Calculated properties

Formula  Symmetry  System  Theory  Result
cubic Ta3HfN6  Ia-3, no. 206  -  r²SCAN  mass per unit volume 11.30 g cm⁻³; formation energy ΔEcp relative to the most competing phases 35 meV/atom; atomisation energy per atom 7.28 eV/atom; density of states at the Fermi level 0.35 per eV per atom
rhombohedral Co6Ta6Si  R-3m, no. 166  -  r²SCAN  mass per unit volume 13.96 g cm⁻³; formation energy ΔEcp relative to the most competing phases 41 meV/atom; atomisation energy per atom 6.49 eV/atom; density of states at the Fermi level 0.81 per eV per atom
tetragonal Cu2LuLaO2Te2  P4mm, no. 99  -  HSE  mass per unit volume 7.794 g cm⁻³; mean nearest-neighbor separation 2.469 Å; cell parameter a 4.052 Å; length of lattice vector c 9.451 Å; average nearest-neighbor distance at the 4-coordinate Lu site 2.243 Å
trigonal GaInAs2  P3m1, no. 156  1/1 SL  r²SCAN  mass per unit volume 5.421 g cm⁻³; mean nearest-neighbor separation 2.506 Å; cell parameter a 4.151 Å; length of lattice vector c 6.864 Å; average distance from In to its 4 nearest neighbors 2.605 Å; average distance from Ga to its 4 nearest neighbors 2.503 Å